Ba2Pd2Si3Ge3 (C2) | vdW-DF2 | unit-cell volume 471.5 Å³ | number of formula units Z 2
Ag16Mg8RuSe32Si7 (P-42m) | HSEsol | unit-cell volume (Z = 1) 1571 Å³